{"compound": "CdCoTi2O6", "space_group": "Pmc2_1, #26", "method": "PBE+U", "cell volume [Å³]": 216.8, "number of formula units Z": 2, "volume per atom [Å³]": 10.84}
{"compound": "4H-Au", "space_group": "P63/mmc", "method": "r²SCAN", "cell volume [Å³]": 70.20, "number of atoms in the cell": 4}